When Mg6PdAu (I4/mmm) is calculated with DFT-r2SCAN, the elastic constant C11 is 122 GPa, the elastic constant C12 is 17.4 GPa, the elastic constant C13 is 49.7 GPa, the elastic constant C33 is 53.5 GPa, the elastic constant C44 is 58.4 GPa and the elastic constant C66 is 16.7 GPa.
When Y4Te3S4 (C2/m) is calculated with r²SCAN+SOC, the intrinsic Seebeck coefficient along the direction of highest electrical conductivity at 900 K is -895 μV/K, the undoped Seebeck coefficient along the second-best conducting direction at 900 K is 790 μV/K and the thermopower S at 900 K (undoped, direction of third-highest electrical conductivity) is 444 μV/K.
We ran r²SCAN+rVV10 on As2 C4 F16 N2 S6 (P-1) and found that its average Bader charge of C is 0.99 e, its average Bader charge of As is 3.26 e, its average Bader charge of N is -1.35 e, its average Bader charge of S is 0.54 e and its average Bader charge of F is -0.69 e.
We ran DFT-r2SCAN on Ga1 Mn2 Pd5 (Pbam) and found that its electronic density of states at the Fermi level N(E_F) is 0.23 per eV per atom.